Computed values

* rhombohedral BaSr2Sc4O9 [R-3m]: SevenNet-0 (machine-learned potential) formation energy -3.3 eV/atom
* orthorhombic C2H3ClOS [Pnma]: r2SCAN+rVV10 number of electrons in occupied 3p states per S atom 3.9, VBM-referenced center of mass of the occupied S 3p partial DOS -2.49 eV, number of electrons in occupied 3p states per Cl atom 5.1, VBM-referenced center of mass of the occupied Cl 3p partial DOS -2.49 eV
* monoclinic NpNbO4 [C2/c]: r2SCAN+U energy above hull (E_hull) 0.0 meV atom⁻¹, ρ_calc 8.09 g/cm³
* Mg2InSi [P21/m]: r²SCAN (remark: metallic, and in good metals electrons carry most of the heat) Pugh's ratio B/G 2.19, longitudinal elastic wave velocity (v_l) 4.72 km s⁻¹, transverse elastic wave velocity v_t 2.52 km s⁻¹, Debye sound velocity v_D 2.81 km s⁻¹, Debye temperature 303 K, κ_min 0.71 W/(m·K)
* Cmcm InI(010) on I-4 ZnAl2Se4(100): r2SCAN+rVV10 work of separation (WoS) 0.16 J m⁻², shortest interfacial contact distance 3.47 Å, interface dipole potential 0.16 eV
* In6PSb5 [P3m1]: PET-MAD-S 1.6 (machine-learned potential) Hill shear modulus 20.59 GPa, polycrystalline Young's modulus (Hill) 53.69 GPa, elastic stiffness constant C11 75.03 GPa, elastic stiffness constant C12 33.06 GPa, elastic stiffness constant C13 25.92 GPa, elastic stiffness constant C33 90.66 GPa
* tetragonal Mn5Sn7 [I4mm]: r²SCAN number of electrons in occupied 3d states per Mn atom 5.7, occupied Mn 3d band centre relative to E_F -3.07 eV, number of electrons in occupied 5s states per Sn atom 1.6, occupied Sn 5s band centre relative to E_F -7.44 eV, number of electrons in occupied 5p states per Sn atom 2.8, occupied Sn 5p band centre relative to E_F -3.32 eV
* trigonal indium tellurate [P321], hydrogen interstitial defect: HSE (+/0) thermodynamic transition level above the valence band edge 3.06 eV, (+/0) thermodynamic transition level below the conduction band edge 0.03 eV
* tetragonal BaSr2F6 [I4/mmm], evaluated at temperature T = 300 K: r²SCAN median free path ℓ of the phonons that carry heat 29 nm, v_median of heat-carrying phonons 2.5 km s⁻¹, thermal-conductivity-weighted median phonon lifetime 11 ps
* GaP0.0625As0.9375–Ga0.5625In0.4375P heterointerface on GaAs(110): HSE06 + spin-orbit coupling barrier height for electrons going from the first layer to the second layer 0.148 eV, barrier height for holes going from the first layer to the second layer 0.445 eV, calculated band gap E_g of the first layer 1.349 eV, calculated band gap E_g of the second layer 1.942 eV
* rhombohedral Fr2NiMnF6 [R3m]: r2SCAN+U energy above hull (E_hull) 0.0 meV atom⁻¹, ρ_calc 6.48 g/cm³, ΔE_f with SOC -2.781 eV/atom
* tetragonal Co4Pt3 [I4/mmm]: r²SCAN Co spin moment magnitude (with SOC) 2.06 μB, Pt spin moment magnitude (with SOC) 0.28 μB, net spin moment with SOC 8.58 μB per formula unit
* TmAl3(BO3)4 [R32]: r²SCAN second-order elastic constant C11 430 GPa, second-order elastic constant C12 212 GPa, second-order elastic constant C13 98.3 GPa, second-order elastic constant C33 285 GPa, second-order elastic constant C44 76.2 GPa, second-order elastic constant C14 26.1 GPa
* tetragonal RuRh2Ga3 [P4/mmm]: r²SCAN density of electronic states g(E) within roughly 0.2 eV on either side of the Fermi level 0.265 states/eV per atom
* rhombohedral sodium indate [R-3m]: GGA-PBEsol volume per atom 12 Å3/atom
* tetragonal TaMnRh2 [P4/mmm]: r²SCAN (remark: doubtful: it relaxed to a cell whose proportions differ from the given one's by over 8%) volume per atom 15 Å3/atom
* monoclinic SiMnSe4 [C2/m], under biaxial strain of -0.5% in the (100) plane: rVV10 density of electronic states g(E) within roughly 0.2 eV on either side of the Fermi level 0.247 states/eV per atom, degree of spin polarisation around E_F -6.49 %, largest on-site spin moment 2.838 μB, energy relative to the unstrained structure 0.400 meV atom⁻¹, average in-plane stress (tensile positive) -0.557 GPa
* tetragonal LaIr2GeSi [I4mm]: r²SCAN second-order elastic constant C11 296 GPa, second-order elastic constant C12 119 GPa, second-order elastic constant C13 88.4 GPa, second-order elastic constant C33 195 GPa, second-order elastic constant C44 105 GPa, second-order elastic constant C66 131 GPa
* tetragonal Li2LaTbO2Se2 [P4mm]: r2SCAN shifted to the HSE06 gap (remark: 4f levels left out) photon energy at which the direct absorption coefficient reaches 1 μm⁻¹ 4.03 eV, calculated excess of the optical onset over the energy gap 0.54 eV, photon energy at which the direct absorption coefficient reaches 10 μm⁻¹ 4.44 eV, α_dir(589 nm) 0.00 per μm, theoretical maximum power conversion efficiency of a 0.5 μm thick solar cell from direct absorption 0.5 %
* tetragonal V2CrMo2 [I4mm]: HSE volume per atom 14 Å3/atom
* I4/mmm Sr4P2O(001) on Fd-3m Si(100): r2SCAN+rVV10 with HSE06 band edges barrier height for holes going from the film to the substrate -0.22 eV, barrier height for electrons going from the substrate to the film 0.57 eV
* triclinic C2H2CuN3 [P-1]: r2SCAN+rVV10 electron effective mass along a direction 5° from [111] 1.1 m_e, electron effective mass along a direction 6° from [1−10] 1.8 m_e, electron effective mass along a direction 14° from [11−1] 3.0 m_e
* tetragonal Cu2AlBSe4 [I-4], under uniaxial strain of -3% in the [001] direction: HSE (remark: without LO-TO splitting) highest-frequency Γ mode without LO–TO splitting 577 cm^-1
* DyCuAl [P-62m]: r²SCAN bulk modulus B_0 90 GPa
* orthorhombic YZn2In [Pmma]: r²SCAN (remark: elastically unstable) ρ_calc 6.88 g/cm³
* monoclinic Li3Sc2US6 [C2/m]: r²SCAN formation energy -1.9 eV/atom
* P63/mmc Ti(0001) on P4/nmm HfSiS(001): r2SCAN+rVV10 work of separation (WoS) 3.04 J m⁻², shortest interfacial contact distance 2.43 Å, Φ(film) − Φ(substrate) -0.0562 eV
* monoclinic Fe2O(CO3)2 [C2/c]: HSE maximum absolute site-projected moment within Fe spheres 3.73 μB
* orthorhombic yttrium tantalate [Pmn2_1], (100) surface plane, film thickness 7.1 Å: r2SCAN+rVV10 surface electron affinity (EA) 2.3 eV
* monoclinic CrInTe4 [P2/m], under uniaxial strain of -3% in the [010] direction: M06-SX largest on-site spin moment 3.329 μB
* Pd2Zn5 [C2/c]: r²SCAN density of states at the Fermi energy 0.28 per eV per atom
* orthorhombic NpPt [Cmcm], (010) surface plane, Np termination above Pt: r²SCAN sphere-integrated magnetic moment of the topmost neptunium atoms 3.77 μB